Simulation summary

Task: estimate the r2SCAN with spin–orbit coupling result for electrons in PbSbF7 in P-1.
Answer: Seebeck coefficient at 300 K (doping 1e+18 per cm³) -529 μV/K, Seebeck coefficient at 300 K (doping 1e+19 per cm³) -333 μV/K, Seebeck coefficient at 300 K (doping 1e+20 per cm³) -156 μV/K and Seebeck coefficient at 300 K (doping 1e+21 per cm³) -38 μV/K

Task: estimate the r2SCAN+rVV10 with HSE06 band edges result for Mn on Y's site in Y2Se3 in Fddd (site 16g at 0.12 0.12 0.04).
Answer: transition level above valence band (+1/0) 0.43 eV, transition level below conduction band (+1/0) 1.64 eV, transition level above valence band (0/-1) 0.93 eV and transition level below conduction band (0/-1) 1.15 eV